DFT results

magnesium zirconium carbide (MgZr$_{2}$C) in R3m; r2SCAN meta-GGA; principal EFG component V$_{zz}$ at the Mg site: -1.96 ×10²¹ V/m²; η of the EFG at Mg: 0.00; absolute value of the nuclear quadrupole coupling constant of magnesium: 9.41 MHz; maximum magnesium nuclear quadrupole resonance (NQR) frequency: 2.82 MHz; principal EFG component V$_{zz}$ at the C site: 0.25 ×10²¹ V/m²; η of the EFG at C: 0.00
Sc8Ga2Al in Immm; r2SCAN meta-GGA; theoretical VBM–CBM gap: 0.00 eV
HfZr$_{2}$FeCu$_{2}$Al$_{3}$ in Amm2; r2SCAN meta-GGA; electronic density of states at the Fermi level N(E$_{F}$): 0.74 per eV per atom
strontium nickel fluoride (Sr$_{2}$Ni$_{3}$F$_{10}$) in C2/m; r2SCAN+U; elastic stiffness C46: 6.8 GPa
Sc-Zr-Zn compound ScZrZn in I4mm; r2SCAN meta-GGA; average net Bader charge per Sc atom: 1.24 e; average net Bader charge per Zr atom: 0.02 e; average net Bader charge per Zn atom: -1.26 e
K$_{2}$Na$_{2}$OSe in P4mm, biaxial ε$_{∥}$ = -0.8%, (100) plane; DFT (PBEsol); strain energy per atom: 0.572 meV atom⁻¹; avg. in-plane stress (+ = tension): -0.522 GPa
CuPtAsO6 in C2/c; r2SCAN+U; electronic density of states at the Fermi level N(E$_{F}$): 0.29 per eV per atom
Co4AlIn2Ge in Pmmm, +4.5% biaxial strain in the (001) plane; GAM; net magnetic moment μ: 0.38 Bohr magnetons per atom
R-3m Sb2Te3(0001) on P63/mmc WS2(0001); r2SCAN+rVV10 with HSE06 band edges; valence-band edge of Sb$_{2}$Te$_{3}$ above that of WS$_{2}$: 0.660 eV; conduction-band edge of Sb$_{2}$Te$_{3}$ above that of WS$_{2}$: -0.632 eV
Ag$_{4}$Se$_{3}$S in Pm; r2SCAN-L; atomic volume: 21.8 Å³/atom
La2Bi2Ti3O12 in Fmm2; r2SCAN meta-GGA (remark: signs depend on the cell's orientation); nonlinear optical coefficient d$_{33}$: -3.09 pm/V; nonlinear optical coefficient d$_{31}$: -2.54 pm/V; nonlinear optical coefficient d$_{32}$: 0.76 pm/V
AsP in C2/m, 2D slab, 5-layer-thick film; rVV10; cleaving energy: 0.46 J/m^2
potassium zinc phosphate in Pna2$_{1}$; r2SCAN meta-GGA; electron band mass: 0.51 m_e
Ba-Cu-Zn compound BaCuZn$_{2}$ in R3m; r2SCAN meta-GGA; interband part of Im ε(ω) at a photon energy of 0.5 eV: 40; interband part of Im ε(ω) at a photon energy of 0.75 eV: 32; interband part of Im ε(ω) at a photon energy of 1 eV: 18; interband part of Im ε(ω) at a photon energy of 1.25 eV: 15; interband part of Im ε(ω) at a photon energy of 1.5 eV: 20; interband part of Im ε(ω) at a photon energy of 2 eV: 9.4
RuSbTe in Pmn2$_{1}$; r2SCAN meta-GGA; elastic stiffness C44: 106 GPa; elastic stiffness C55: 57.7 GPa; elastic stiffness C66: 87.2 GPa
2H-WS2 in P63/mmc, C on S's site; HSE06 hybrid DFT (remark: further charges may be stable); acceptor ionization energy (1−/0): 0.71 eV; E$_{c}$ − ε(1−/0): 0.87 eV
pseudocubic Si3P4 in P-43m, B on Si's site, in the growth that favours it most; r2SCAN with HSE06 band edges (remark: further charges may be stable); defect formation energy E^f for a mid-gap Fermi level: 1.80 eV
Ti$_{5}$Si$_{2}$Bi$_{2}$ in Cmce; r2SCAN meta-GGA; reflectance (λ = 450 nm): 43 %; reflectance (λ = 550 nm): 46 %; reflectance (λ = 633 nm): 47 %; reflectance (λ = 650 nm): 48 %
scheelite lanthanum niobate, Zr substitutional on La (Zr$_{\mathrm{La}}$); r2SCAN with HSE06 band edges (remark: further charges may be stable); full width at half maximum of the emission band at 300 K for hole capture at charge 0: 0.65 eV
Sc$_{6}$SnGe$_{2}$Te$_{3}$ in C2/m; r2SCAN meta-GGA; elastic stiffness C44: 61.4 GPa; elastic stiffness C55: 37.2 GPa; elastic stiffness C66: 32.6 GPa; elastic stiffness C15: 12.5 GPa; elastic stiffness C25: -5.5 GPa; elastic stiffness C35: -6.0 GPa
V-Cr compound VCr in Cmmm, (010)-oriented surface, 6.2 Å thin film; DFT-LDA (remark: doubtful: it includes the strain energy of another functional's geometry); surface energy per unit area: 3.48 J/m^2
bixbyite In2O3 in Ia-3, C on O's site next to Zn on In's site; PBE0 (remark: the host may rearrange around C_O(+4)); association energy (positive means attraction) for (C$_{\mathrm{O}}$-Zn$_{\mathrm{In}}$)$^{3+}$ from C$_{\mathrm{O}}^{4+}$ + Zn$_{\mathrm{In}}^{1-}$: 2.66 eV
C$_{22}$H$_{24}$Eu$_{2}$O$_{16}$ in P$\bar{1}$; r2SCAN+rVV10 shifted to the HSE06 gap; n$_{∞}$: 1.68; high-frequency dielectric constant: 2.83; index of refraction at 589 nm: 1.74; long-wavelength birefringence: 0.212; birefringence (λ = 589 nm): 0.263; E$_{onset}$ (direct absorption, α = 1/μm): 2.54 eV
Pmc21 AlGaN2(100) [wurtzite (11-20)] on Pbca HfO2(010); r2SCAN+rVV10 with HSE06 band edges; valence-band edge of AlGaN$_{2}$ above that of HfO$_{2}$: 1.24 eV; conduction-band edge of AlGaN$_{2}$ above that of HfO$_{2}$: -0.38 eV